Simulation summary

Compound; Space group; Case; Functional; Lowest static frequency in the superlattice at 100 K by SCPH in a learned potential [cm⁻¹]; Static frequency of the softest mode that doubles the cell at 100 K by SCPH in a learned potential [cm⁻¹]; Static frequency of the lowest optical mode at Γ at 100 K by SCPH in a learned potential [cm⁻¹]; Anharmonicity σ, with zero-point motion, at 100 K by SCPH in a learned potential; Vibrational free energy at 100 K by SCPH in a learned potential [meV per atom]; Vibrational entropy at 100 K by SCPH in a learned potential [J/(mol K)]
CsCd2; P-1; temperature: 100; PET-OMat, anharmonic (SCPH), on a structure that the potential relaxed and DFT didn't; 1; 1; 4; 0.98; -5.5; 102.9